DFT results

Calculations on InB5N5P (P3m1) with PBE+D3(BJ) yield a unit cell volume (12 atoms) of 118.5 Å³.
With PBE+U, we obtain for In4Fe2O9 (Pbam) a unit cell volume of 411.3 Å³, a number of formula units Z of 2 and a volume per atom of 13.71 Å³.
Calculations on Ru5Pt (R32) with PBEsol yield a conventional cell volume (hexagonal axes) of 244.3 Å³ and a number of atoms in the cell of 18.
With r²SCAN+U, we obtain for HgVO3 (Pnma) a unit cell volume of 221.6 Å³, a number of formula units Z of 4 and a volume per atom of 11.08 Å³.